Nb on Zr's site in Ca2Zr3O8 (C2/m) (site 4h at 0 0.26 0.5) was studied in HSE06 hybrid DFT, where its (+/0) defect level above the top of the valence band equals 4.11 eV, its (+/0) defect level below the bottom of the conduction band equals 1.29 eV, its (0/−) defect level above the top of the valence band equals 4.78 eV and its (0/−) defect level below the bottom of the conduction band equals 0.62 eV.
LaScSi (I4/mmm) was studied in r2SCAN meta-GGA, where its modulus of elasticity in shear equals 43.1 GPa and its modulus of elasticity equals 106 GPa.
O vacancy in Pr2O2Te (I4/mmm) was studied in r2SCAN with HSE06 band edges (remark: further charges may be stable), where its zero-phonon energy for electron capture at a centre of charge +2 equals 1.63 eV and its average phonon energy for electron capture in charge state +2 equals 31 meV.
Within TM, ScSH (P-6m2) is found to have a computed bandgap of 1.14 eV.